Computed values

At the r²SCAN+rVV10 level, the spinel Co3O4(110)/cubic Ge(110) interface, fit 2 shows a work of separation (WoS) of 1.72 J/m², a shortest interatomic distance across the interface of 1.83 Å and an interface dipole Δ of -0.121 eV.